Simulation summary

Task: estimate the r2SCAN+rVV10 result for α-Ti3SiC2(0001) grown on 3C-Ag(111).
Answer: work of interfacial separation 3.27 J/m^2, shortest distance across the interface 2.63 Å and contact potential difference Φ(film) − Φ(substrate) 0.362 eV

Q: What does r2SCAN meta-GGA give for Sr3MgNb2O9 (space group P-3m1) (remark: has imaginary modes; without LO-TO splitting)?
A: The maximum zone-center phonon frequency (no LO-TO splitting) is 854 cm^-1.